DFT results

| Crystal | Space group | Functional | Remark | Total spin moment [μB/formula unit] |
|---|---|---|---|---|
| cubic Ti3Ag | Pm-3m, no. 221 | PBE | doubtful | 0.92 |
| IrCu2Zn | Cmcm | r2SCAN | - | 0.00 |
| cubic Mn2CoIn | F-43m, no. 216 | HSE06 | not the ground state | 10.48 |
| tetragonal YBi2O4I | P4/mmm, no. 123 | r²SCAN+D4 | - | 0.00 |
| irarsite (IrAsS) | P2_13, no. 198 | vdW-DF3-opt2 | - | 0.00 |
| tetragonal La4Th | I4/m, no. 87 | r²SCAN+rVV10 | - | 0.00 |
| hexagonal BeAl2Si2C4 | P6_3/mmc, no. 194 | HSE06 | - | 0.00 |
| trigonal KSr2Rh | P-3m1, no. 164 | r2SCAN | - | 0.00 |
| hexagonal ScNi3 | P6_3/mmc, no. 194 | r2SCAN | the magnetic order is undecided | 0.5 |
| trigonal Mg4Ni3O5(OH)2F2 | P3m1, no. 156 | r²SCAN+U | - | 0.00 |
| Nb3VMn4 | P4/mmm | r2SCAN | - | 2.17 |
| hexagonal MoVS2Se2 | P-6m2, no. 187 | PBEsol | - | 0.64 |
| K2NiF4-type calcium orthosilicate | - | r2SCAN | - | 0.00 |
| cubic Sc3MgN | Pm-3m, no. 221 | r2SCAN | - | 0.00 |
| Ba5As2O2 | Ima2 | r²SCAN+rVV10 | - | 0.00 |
| monoclinic Y2Ti3B2 | Cm, no. 8 | r2SCAN | - | 0.97 |
| Rb2AgI3 | P-62m | r2SCAN | - | 0.00 |
| monoclinic Co3NiSn2 | P2_1/m, no. 11 | r2SCAN | the magnetic order is undecided | 3.44 |
| hexagonal CeRu3B2 | P6/mmm, no. 191 | r2SCAN | - | 0.00 |
| tetragonal Cs4CoS4 | P-42_1c, no. 114 | r2SCAN | - | 0.00 |
| tetragonal KLiS | P4/nmm, no. 129 | HSEsol | - | 0.00 |
| monoclinic LiAsO3 (lithium metaarsenate) | C2/c, no. 15 | r²SCAN+D4 | - | 0.00 |
| orthorhombic TaPdAu | Pmmm, no. 47 | r2SCAN | - | 0.00 |
| monoclinic Na3PaNp2Se6 | C2/m, no. 12 | r²SCAN+rVV10 | - | 10.00 |
| cubic Ni3Ga | Pm-3m, no. 221 | r2SCAN | - | 1.0 |
| trigonal MnHfN2 | P3m1, no. 156 | r²SCAN+rVV10 | - | 0.00 |
| cubic SrPbNiWO6 | F-43m, no. 216 | HSE06 | another spin order may be lower | 2.0 |
| PuS | Pm-3m | LDA | another spin order may be lower | 5.66 |
| orthorhombic LiAu3S2 | Cccm, no. 66 | r²SCAN+rVV10 | - | 0.00 |
| rhombohedral Sc2PbP | R-3m, no. 166 | r2SCAN | - | 0.00 |
| Na2Ru3O8 | C2/m | r2SCAN | - | 0.00 |
| monoclinic CsNpF5 | C2/c, no. 15 | r2SCAN | - | 0.00 |